Calculated properties

rhombohedral Pb3CdSe2Te2 in R3m, no. 160 | LDA | ΔHf: -0.2 eV/atom
rhombohedral LiSr3RuO6 in R-3c, no. 167 | r2SCAN | ΔHf: -2.5 eV/atom